Computed values

formula & symmetry & case & method & (0/1+) defect level below the bottom of the conduction band [eV] & (1-/0) defect level above the top of the valence band [eV] & (1-/0) defect level below the bottom of the conduction band [eV] \\
\hline
BaV2TeO8 & P21/c & V on Te's site & DD-RSH-CAM & 4.36 & 2.69 & 2.56 \\
cubic Ba2GaNbO6 & Fm-3m & Ti-for-Nb substitution (Ti(Nb)) & r2SCAN with HSE06 band edges & 4.21 & 0.88 & 3.93 \\